Computed values

Compound & Space group & Theory & 193 nm extinction ratio as a wire-grid polarizer [dB] & WGP transmittance at 193 nm [%] \\
\hline
inverse trirutile Cr2WO6 & P42/mnm & Meep, on r²SCAN+U with the gap of HSE06 & 35.9 & 27 \\
BiRhSe & P213 & Meep, on r²SCAN+rVV10 with the gap of HSE06 & 13.4 & 26 \\
Zn$_2$VO$_4$ & P4$_1$22 & Meep, on r²SCAN with the gap of HSE06 & 19.5 & 38 \\
Y2CuO4 & Cmce & Meep, on r²SCAN+U with the gap of HSE06 & 8.0 & 61 \\